{"compound": "Ca3AlO", "space_group": "Pm-3m", "method": "DFT (PBEsol)", "volume of the conventional unit cell (5 atoms) [Å³]": 109.8, "volume per atom [Å³]": 21.95}
{"compound": "Pb3MgSnTe5", "space_group": "R3m, rhombohedral", "method": "PET-OMat-S (machine-learned potential)", "volume of the conventional unit cell (hexagonal axes) [Å³]": 995.7, "number of atoms in the cell": 30}
{"compound": "Pd2ZrSn", "space_group": "Fm-3m, cubic", "method": "B3LYP", "volume of the conventional unit cell (16 atoms) [Å³]": 297.9, "volume per atom [Å³]": 18.62}
{"compound": "ScIn2GaO6", "space_group": "P-6m2, hexagonal", "method": "DFT (PBEsol)", "volume of the conventional unit cell (Z = 1) [Å³]": 121.5}